Simulation summary

Q: What does r2SCAN+U and HSE06 give for Mn2FeGaO6 in P1?
A: The high-frequency dielectric constant ε_∞ is 5.59, the ionic contribution to the dielectric constant is 10.3, the index of refraction is 2.36, the birefringence δ is 0.201, the below-gap reflectance is 0.164 and the α_e is 14.6 Å³ per formula unit.

Q: What does r2SCAN+rVV10 give for CdSb₂ in I4₁22, tetragonal?
A: The density is 6.27 g/cm^3, the decomposition energy (negative if stable) is 20 meV atom⁻¹ and the energy of cohesion is 2.34 eV/atom.

Q: What does DFT-PBEsol give for ZrZnAg in P4/nmm?
A: The lowest zone-centre optic mode frequency (negative when imaginary) is 75.65 cm-1, the e-ph resistivity at 300 K (I ∥ ab) is 29.66 μΩ-cm, the phonon contribution to the c-axis resistivity at 300 K is 35.94 μΩ-cm, the λ_e-ph is 0.605 and the conduction-electron mean free path at 300 K is 4.163 nm.

Task: estimate the DFT-r2SCAN result for Pd₄Y₃ in R-3, rhombohedral.
Answer: Drude plasma frequency calculated with r2SCAN 2.93 eV, r2SCAN square-wire resistivity ρ (w = 8 nm, T = 300 K) 60.8 μΩ-cm, phonon-limited resistivity at 77 K from the Ziman formula (r2SCAN) 7.06 μΩ-cm, Drude relaxation time at 300 K (r2SCAN) 16.9 fs, temperature coefficient of the phonon-limited resistivity at 300 K in r2SCAN 0.345 % per K and ρ_max/ρ_min over crystal directions in r2SCAN 1.17

Task: estimate the DFT-HSE06 result for the Ni_Cr defect in ZnCrZr₂ in P4/mmm, tetragonal (1 in 8).
Answer: electronic DOS in a window of about ±0.4 eV centered on the Fermi energy 0.532 states/eV per atom, DOS spin polarization near E_F -16.03 %, total spin magnetic moment of the cell 18.11 μ_B and largest local spin magnetic moment μ_spin 3.707 μ_B

In experiments on AgSbSe2 (Fm-3m), the formation enthalpy is -91 kJ/mol (298 K, EMF). In experiments on AgSbSe2 (halite, Fm-3m), the density is 6.6 g/cm³.
Task: estimate the r2SCAN+rVV10 result for AgSbSe2 in C2/c.
Answer: distance to the convex hull 0.0 meV atom⁻¹, energy of cohesion 3.07 eV/atom, density 6.52 g/cm^3 and spin-orbit-corrected formation energy per atom -0.221 eV/atom

Q: What does DFT-HSE06 give for the Cu₅Pd₇(100) surface in C2/m, monoclinic (3.6 Å film)?
A: The theoretical E_gap is 0.0 eV.

Q: What does r2SCAN+rVV10 give for the (01-1) surface of Sr3Ga2O6 in P1?
A: The surface energy is 1.2 J m-2.

Q: What does DFT-r2SCAN give for hexagonal tungsten carbide in P-6m2, hexagonal?
A: The N_5d(E_F) of W in states/(eV·W atom) is 0.19 and the N_2p(E_F) of C in states/(eV·C atom) is 0.068.

Task: estimate the DFT-r2SCAN result for PbAgY in P-62m, hexagonal.
Answer: ΔE_f -0.5 eV/atom

Measurements on undoped SbSeI (Pnma) find an optical gap of 1.66 eV (single crystal, 300 K, optical transmission).
Q: What does rev-vdW-DF2 give for the S_I defect in antimony selenoiodide in P2₁/c, monoclinic (1 in 12)?
A: The theoretical largest energy gap near the Fermi level is 1.248 eV and the theoretical occupied-unoccupied gap is 0.000 eV.

Task: estimate the r2SCAN+U result for CoCrF6 in P-1 (at 600 K).
Answer: 3rd-order/2nd-order force ratio in percent for thermal displacements with classical statistics 27, four-phonon share of heat-carrying phonon scattering in per cent 14 and coherence contribution to lattice thermal conductivity in percent 14

Q: What does PET-MAD-S 1.6 (machine-learned potential) give for V₂ScN₃ in Immm, orthorhombic?
A: The lowest zone-centre optic mode frequency (negative when imaginary) is -147.6 cm-1.

Task: estimate the DFT-r2SCAN result for Ca₆Si₂O in P2₁/c, monoclinic.
Answer: theoretical E_gap 0.5 eV

Q: What does DFT-r2SCAN give for Ag₅Eu₄Sr in P4/mmm, tetragonal (on the lattice of SrCa4Ag5)?
A: The bulk modulus B is 49 GPa.

Task: estimate the DFT-r2SCAN result for Cu₃Ca₆N₅ in P4₂mc, tetragonal.
Answer: average volume per atom 16 A^3/atom

Task: estimate the DFT-r2SCAN result for Cs3Ga2F9 in P63/mmc.
Answer: Cs root mean square displacement (1D RMSD) at 0 K 0.048 Å, Ga root mean square displacement (1D RMSD) at 0 K 0.044 Å and F root mean square displacement (1D RMSD) at 0 K 0.069 Å

Task: estimate the DFT-r2SCAN result for Ga₁₁InAg in C2/m, monoclinic.
Answer: R at λ = 450 nm 86 %, R at λ = 550 nm 86 %, R at λ = 633 nm 86 % and R at λ = 650 nm 86 %

Task: estimate the rev-vdW-DF2 result for TeP₂O₆ClF in P3, trigonal (remark: doubtful: the cell and its end members may not have kept one structure).
Answer: formation energy referenced to the P-3 phases of TeP₂O₆F₂ and TeP₂O₆Cl₂ 1.472 meV atom⁻¹

Task: estimate the PET-MAD-S 1.6 (machine-learned potential) result for Ca5Bi2O2 in P4/mmm (+2.4% biaxial strain in the (001) plane).
Answer: average volume per atom 25 A^3/atom

Task: estimate the DFT-r2SCAN result for Rh₃Ho₅ in P6₃/mcm, hexagonal.
Answer: ω_p 2.38 eV, root-mean-square Fermi velocity 2.64 ×10⁵ m/s, resistivity–mean free path product (ρλ) 26.0 ×10⁻¹⁶ Ω m², minimum plasma frequency 2.21 eV, largest principal plasma frequency 2.70 eV and ρλ product along the best axis 18.6 ×10⁻¹⁶ Ω m²

Task: estimate the r2SCAN+rVV10 result for PtSbSe₄ in C2/m, monoclinic.
Answer: bulk modulus B 40 GPa

Task: estimate the r2SCAN+U result for MnMg₂F₆ in P4₂/mnm, tetragonal.
Answer: EFG V_zz (Mg) 0.65 ×10²¹ V/m², asymmetry parameter of the electric field gradient at Mg 0.26, Mg quadrupolar coupling constant C_Q (absolute value) 3.13 MHz, position of the highest-frequency peak in the magnesium NQR spectrum 0.926 MHz, EFG V_zz (Mn) 2.69 ×10²¹ V/m² and asymmetry parameter of the electric field gradient at Mn 0.06

Q: What does GFN1-xTB (tight binding) give for zirconium monosulfide in F-43m, cubic?
A: The electronic DOS in a window of about ±0.2 eV centered on the Fermi energy is 5.159 states/eV per atom, the average Fermi velocity is 0.533 10⁵ m/s and the relative energy vs. the P4/nmm polymorph is 25.93 meV atom⁻¹.